Computed values

crystal, symmetry, system, functional, result, experimental value
Ra2AsI, R-3m, "(11-20) slab, 9.8 Å film", DFT-HSE06, surface ionization potential (IP) 3.29 eV, -
Sc-Zr-Sn compound ScZr2Sn, Cmcm, -, DFT-r2SCAN, magnetization M 0.00 Bohr magnetons per atom, -
B33 titanium nickelide, -, -, DFT-r2SCAN, shear modulus G 44 GPa; Young's modulus of elasticity 122 GPa, "TiNi (austenite, Pm-3m): Young's modulus = 83 GPa; TiNi (phase not stated): shear modulus = 27 GPa (parent (austenite) phase)"
MnNiPd2, I4/mmm, -, DFT-r2SCAN, ΔEf -0.25 eV atom⁻¹, -